{"formula": "Pb5Ir3O14", "sg": "R-3m", "xc": "r2SCAN", "cell volume (hexagonal axes, 66 atoms) [Å³]": 861.3, "volume per atom [Å³]": 13.05}
{"formula": "trigonal indium gallium nitride (InGaN2)", "sg": "P3m1", "xc": "HSE06", "cell volume V [Å³]": 53.63, "number of formula units Z": 1}
{"formula": "monoclinic AgGeNS", "sg": "C2/c", "xc": "r2SCAN", "volume of the unit cell (32 atoms) [Å³]": 643.0, "volume per atom [Å³]": 20.09}
{"formula": "orthorhombic niobium beryllium carbide (Nb4BeC2)", "sg": "Cmcm", "xc": "r2SCAN", "cell volume V [Å³]": 367.6, "number of formula units Z": 4}